Formula  Symmetry  System  Theory  Work function Φ [eV]  observed
Eu3Ag2(1 1 0) surface  No. 127  terminated by Eu over Ag  DFT (r2SCAN)  2.84  -
Sr2PdIn6(10-10) surface  No. 164  -  DFT (r2SCAN)  3.08  -
In2AlN3(11-20) surface  No. 164  9.4-Å-thick slab  DFT (r2SCAN)  4.67  -
Ba4Sc3O10(1 0 1) surface  No. 139  terminated by O over Ba and O  DFT (r2SCAN)  5.02  -
Sc2SnSb  Cmcm  (101) surface  DFT (r2SCAN)  4.16  -
rocksalt tin selenide(1 1 1) surface  No. 225  terminated by a half-occupied layer of Sn over Se  r2SCAN+rVV10  3.91  SnSe (Pnma): work function 3.9 eV
Ti2Pd2Cu(0 1 0) surface  No. 63  -  DFT (r2SCAN)  4.31  -
Bi8Se3  R-3m  (0001) surface, ending in Bi over Bi, Bi, Bi and Se  r2SCAN+rVV10  4.24  -
Pd7Cu5  -  (100) slab, thickness ≈ 7 Å, indexed as {10-10} in the underlying hexagonal cell  DFT (PBEsol)  5.15  -
Mn3FeCo4  P4/mmm  (101) surface, ending in Mn over Co, Mn, Co and Mn  DFT (r2SCAN)  3.93  -
Ho3InN  Pm-3m  (210) surface  DFT (r2SCAN)  3.30  -
Sc4AsSe4(1 1 0) surface  No. 87  12.0-Å-thick slab  DFT (LDA)  4.14  -
LaPtAl(1 0 0) surface  No. 62  terminated by La over Al  DFT (r2SCAN)  2.46  -
Pt2CuIn4(11-20) surface  No. 166  10.7-Å-thick slab  hybrid DFT (HSE06)  4.26  -
Ta2NbW5Os(1 1 -2) surface  No. 12  -  DFT (r2SCAN)  4.74  -
YNiZn(1 0 1) surface  No. 62  NM calculation  DFT (r2SCAN)  3.14  -
MgRhGa(10-12) surface  No. 164  -  DFT (r2SCAN)  3.89  -
MgZr2(01-12) surface  No. 166  terminated by Zr over Zr  DFT (r2SCAN)  3.65  -
RhZn6(1 1 2) surface  No. 15  -  r2SCAN+rVV10  4.44  -
Cr5B2P(0 0 1) surface  No. 140  terminated by P over 2 Cr  DFT (r2SCAN)  4.93  -
ScZr2N2(0 0 1) surface  No. 71  terminated by N over Zr  DFT (r2SCAN)  2.98  -
WFe4Pt  F-43m  (100) surface, ending in half a plane of Pt over 2 Fe  DFT (r2SCAN)  4.58  -
MoVPt2Se8  No. 3  two-dimensional (2D) nanosheet, 2-layer slab  vdW-DF-cx  4.88  -
NaCl-type thorium monocarbide(0 0 1) surface  -  10.6-Å-thick slab  rev-vdW-DF2  3.20  -
Zr2PtSi2Ge  Pmn21  (100) surface, 8.1 Å film  DFT (r2SCAN)  4.15  -
Zr4CoPt(1 0 1) surface  No. 124  8.3-Å-thick slab  HSE12+SOC  3.58  -
PdNiCu  I4mm  (110) surface, 9.4 Å film  DFT (PBEsol)  5.04  -
CaZn5(10-10) surface  No. 191  terminated by a half-occupied layer of CaZn over Zn  DFT (r2SCAN)  3.01  -
ZrIrSn(0001) surface  No. 189  terminated by Zr3Ir over Ir2Sn3  DFT (r2SCAN)  3.47  -
La3HgO2  C2/m  (201) surface  DFT (r2SCAN)  2.91  -
CoPt3Cu3  R3m  (11-20) surface, 5.3 Å film  DFT (r2SCAN)  4.89  -
Ca2Ir5B4(0 0 1) surface  No. 69  terminated by 2 B over Ca  DFT (r2SCAN)  2.94  -